First-principles data

Formula  System  Functional  Remark  Result
non-crystalline La18.18Si18.18O63.64 (at.%)  substitutional F impurity at the O site, mean over sites  HSE06  this method missed its lab check; a learned potential made the glass; only 1 of 6 sites gave a value  0 → +1 charge transition level above the valence band top, atoms fixed in the relaxed structure of charge state 0 4.20 eV; vertical charge transition level below the CBM, charge 0 to +1 1.69 eV
amorphous In0.1429Ga0.1429Zn0.1429O0.5714  Au atom occupying an In site, average over sites  HSE06  this method missed its lab check; a learned potential made the glass; often inside a band  -1 → -2 charge transition level above the valence band top, atoms fixed in the relaxed structure of charge state -1 3.66 eV; vertical charge transition level below the CBM, charge -1 to -2 -0.95 eV